Computed values

We ran PET-OMat-S (machine-learned potential) on TiPd7 (Fm-3m) and found that its unit cell volume (Z = 4) is 487.3 Å³ and its volume per atom is 15.23 Å³.
We ran r2SCAN+rVV10 on Rb$_{2}$HgGe (Cmcm) and found that its unit cell volume (16 atoms) is 576.5 Å³.
We ran r2SCAN+rVV10 on CsK$_{2}$CdI$_{5}$ (I4/mcm) and found that its unit cell volume is 1505 Å³, its number of formula units Z is 4 and its volume per atom is 41.80 Å³.
We ran PBE on ScY$_{2}$AlO$_{6}$ (P$\bar{6}$m2) and found that its unit cell volume is 128.9 Å³, its number of formula units Z is 1 and its volume per atom is 12.89 Å³.
We ran r2SCAN on ordered In$_{0.4}$Al$_{0.6}$Sb (R$\bar{3}$m) and found that its unit cell volume (hexagonal axes) is 762.9 Å³, its number of atoms in the cell is 30 and its volume per atom is 25.43 Å³.
When ordered Cs$_{0.5}$Rb$_{0.5}$MgSb (P4mm) is calculated with vdW-DF-cx, the unit cell volume is 209.6 Å³ and the number of atoms in the cell is 6.
When LaBiNi$_{2}$O$_{6}$ (C2/m) is calculated with r2SCAN+rVV10, the unit cell volume (20 atoms) is 278.2 Å³.
When Li$_{4}$H$_{3}$O$_{3}$I (P2$_{1}$/m) is calculated with PW91, the unit cell volume is 306.0 Å³, the number of formula units Z is 2 and the volume per atom is 13.91 Å³.
When InHf$_{2}$Ti (P4/mmm) is calculated with r2SCAN, the unit cell volume is 83.22 Å³ and the number of formula units Z is 1.
When zircon-type LuPO$_{4}$ (I4$_{1}$/amd) is calculated with MACE-MPA-0+D3(BJ) (machine-learned potential), the unit cell volume (Z = 4) is 274.2 Å³ and the volume per atom is 11.43 Å³.
When TlYbZnCl7 (P-1) is calculated with r2SCAN, the unit cell volume is 1178 Å³ and the number of atoms in the cell is 40.
We ran PET-OMAD-S (machine-learned potential) on CuAsN$_{2}$ (I$\bar{4}$2d) and found that its unit cell volume (16 atoms) is 178.8 Å³ and its volume per atom is 11.17 Å³.
We ran EAM (force field) on hcp Ag and found that its unit cell volume is 34.43 Å³, its number of atoms in the cell is 2 and its volume per atom is 17.21 Å³.
We ran PBEsol on CrNbS4 (Cmmm) and found that its unit cell volume (12 atoms) is 219.7 Å³.
We ran r2SCAN0 on SrZrTeO6 (P312) and found that its unit cell volume (9 atoms) is 131.6 Å³.
When L12 TaRh3 (Pm-3m) is calculated with PBEsol, the unit cell volume is 56.91 Å³ and the number of atoms in the cell is 4.